Simulation summary

Crystal	Space group	Theory	Result
rhombohedral Sc2Se3	R-3c	PET-OMAD-S (machine-learned potential)	conventional cell volume (hexagonal axes) 706.9 Å³; number of formula units Z 6; volume per atom 23.56 Å³
tetragonal Ti5Pd3	P4/mmm	DFT-PBEsol	conventional cell volume (8 atoms) 123.6 Å³; volume per atom 15.44 Å³